Simulation summary

Mo$_2$RhTe$_4$ [P-1] was studied in HSE06+D3, where its net magnetic moment μ equals 0.00 μB/atom. Co$_4$Rh [I4/m] was studied in DFT-LDA, where its net magnetic moment μ equals 1.40 μB/atom. ilmenite-type CuVO3 [R-3] was studied in DFT (r2SCAN), where its net magnetic moment μ equals 0.00 μB/atom. Within HSE12s, the (100) surface plane of MnPPd [P4/nmm] (5.4 Å film) is found to have a net magnetic moment μ of 1.33 μB/atom. Cl$_8$CoMg$_3$ [R-3m] was studied in r2SCAN+U+rVV10, where its net magnetic moment μ equals 0.00 μB/atom. Cr$_2$Ir$_3$Ni$_3$ [Fmmm] was studied in DFT (PBEsol), where its net magnetic moment μ equals 0.33 μB/atom. Within DFT (r2SCAN), Ca$_2$CuO$_3$ [Immm] is found to have a net magnetic moment μ of 0.00 μB/atom. Mn$_2$O$_6$SrY [Pmn2$_1$] was studied in r2SCAN+U, where its net magnetic moment μ equals 0.70 μB/atom. Within r2SCANh, wolframite-type ScTaO4 [P2/c] is found to have a net magnetic moment μ of 0.00 μB/atom. Within r2SCAN+U+rVV10, Cl$_6$Cs$_2$LiV [P-3m1] is found to have a net magnetic moment μ of 0.00 μB/atom. CoO$_6$PuSr [P-31c] was studied in r2SCAN+U, where its net magnetic moment μ equals 0.11 μB/atom. ordered MgSe$_{0.8}$S$_{0.2}$ [Immm] was studied in r2SCAN+rVV10, where its net magnetic moment μ equals 0.00 μB/atom. Ag$_2$CdO$_4$Si [I-4] was studied in r2SCANh, where its net magnetic moment μ equals 0.00 μB/atom. Within DFT (r2SCAN), the (11-20) surface plane of AgAlCo$_2$ [P-6m2] (5.3 Å film) is found to have a net magnetic moment μ of 0.78 μB/atom. F$_6$MgMn [P-31c] was studied in r2SCAN+U, where its net magnetic moment μ equals 0.00 μB/atom. Within DFT (r2SCAN), C [Fd-3m] is found to have a net magnetic moment μ of 0.00 μB/atom. HfMgZr$_4$ [P2$_1$/m] was studied in DFT (r2SCAN), where its net magnetic moment μ equals 0.00 μB/atom. O$_4$SeV [P2$_1$/c] was studied in r2SCAN+U, where its net magnetic moment μ equals 0.17 μB/atom. MnAgAu4 [P4/mmm] was studied in DFT (r2SCAN), where its net magnetic moment μ equals 0.00 μB/atom. LiMnOs3 [P-3m1, No. 164] was studied in DFT (r2SCAN), where its net magnetic moment μ equals 0.00 μB/atom. Within DFT (r2SCAN), CrIn$_4$MgSe$_8$ [R3m] is found to have a net magnetic moment μ of 0.27 μB/atom. BiCrO$_3$ [R-3c] was studied in r2SCAN+U, where its net magnetic moment μ equals 0.00 μB/atom. Experiment gives BiCrO3 (C2/c) a saturation moment per atom of 0.01 μB (in a saturating field, approximate weak net moment of antiferromagnet, below 120 K). MgO$_6$Ru$_2$ [P4$_2$/mnm] was studied in DFT (r2SCAN), where its net magnetic moment μ equals 0.00 μB/atom. Within HSEsol, the (100) surface plane of F$_3$KMn [P2$_1$/m] (8.8 Å film) (remark: not the ground state) is found to have a net magnetic moment μ of 1.00 μB/atom.